Computed values

Q: What does PBE give for ZrTe (zirconium monotelluride) in P-6m2?
A: The cell volume V is 48.19 Å³ and the number of atoms in the cell is 2.